Simulation summary

Crystal & Space group & Method & Unit cell volume [Å³] & Number of formula units Z \\
\hline
titanium disulfide (TiS₂) & P3̄m1 & PBE+D3(BJ) & 53.96 & 1 \\